Calculated properties

Calculations on GeP2S6 [R3, no. 146] with r2SCAN+rVV10 yield a ΔE_f of -0.3 eV atom⁻¹.
With r2SCAN, we obtain for LaRu4Sb12 [Im-3, no. 204] a ΔE_f of -0.4 eV atom⁻¹.
Calculations on plattnerite (lead(IV) oxide) with r2SCAN yield a ΔE_f of -0.9 eV atom⁻¹. When it is measured, the formation enthalpy is -277.4 kJ/mol (tetragonal, 298 K).
With PET-MAD-S 1.6+D3(BJ) (machine-learned potential), we obtain for BeCdSi2As4 [I-4] a ΔE_f of -0.2 eV atom⁻¹.
Calculations on BaCuAg [P-6m2, no. 187] with r2SCAN yield a ΔE_f of -0.1 eV atom⁻¹.
Calculations on Ru3Rh2Al5 [P2/m, no. 10] with HSE06 yield a ΔE_f of -1.1 eV atom⁻¹.
Calculations on Ni3Pt4Zn [I4/mmm] with r2SCAN yield a ΔE_f of -0.2 eV atom⁻¹.
With r2SCAN, we obtain for Hf2CrIn [P4/mmm, no. 123] a ΔE_f of -0.1 eV atom⁻¹.